Computed values

We ran rev-vdW-DF2 on BiSbTe2S (space group R3m) and found that its unit cell volume (hexagonal axes, Z = 3) is 462.8 Å³.